First-principles data

Crystal	Symmetry	Method	Computed band gap [eV]
Cs<sub>2</sub>Pu<sub>2</sub>HfSe<sub>6</sub>	C2/m, monoclinic	DFT-HSE06	1.60